Calculated properties

We ran r²SCAN on Heusler GeLiNi₂ (remark: the magnetic order is undecided) and found that its magnetic moment is 0.23 μB/formula unit.

We ran GGA-PBEsol on Fe₃InIr₄ [Pmmm, orthorhombic] (remark: another spin order may be lower) and found that its total spin moment is 12.23 μB per formula unit.

When FeRu₂Ta [Fm3̄m, cubic] is calculated with r²SCAN, the total spin moment is 4.8 μB per formula unit.

We ran r2SCAN+rVV10 on Pt₃Ta [Pmmn, orthorhombic] and found that its total spin moment is 0.00 μB/formula unit.

When Fe₂Gd₂I [P6₃/mmc, hexagonal] is calculated with r²SCAN, the total magnetic moment is 11.5 μB per formula unit.

When BeGeO₃ [R3̄c, rhombohedral] is calculated with r²SCAN, the magnetic moment is 0.00 μB per formula unit.

When CrCsS₂ [R3̄m, rhombohedral] is calculated with DFT-LDA (remark: other calculations of this phase find no net moment), the total spin moment is 3.0 μB per formula unit.

We ran r²SCAN on CoIn₅Tb [P4/mmm, tetragonal] (remark: 4f moments left out) and found that its magnetic moment is 0.00 μB/formula unit.

When AlGd₃O₆ [Cmc2₁, orthorhombic] is calculated with r2SCAN+rVV10 (remark: the magnetic order is undecided), the total spin moment is 7.0 μB per formula unit.

When As₄O₃₂Pr₇TlV₄ [I4̄2m, tetragonal] is calculated with r²SCAN (remark: 4f moments left out), the magnetic moment is 0.00 μB per formula unit.

We ran DFT-LDA on AsBr₂Cr₂I [Pmm2, orthorhombic] (remark: another spin order may be lower) and found that its net moment per formula unit is 6.00 μB.

When As₂Mg₂MnO₈ [P2₁/c, monoclinic] is calculated with r²SCAN, the total spin moment is 0.00 μB/formula unit.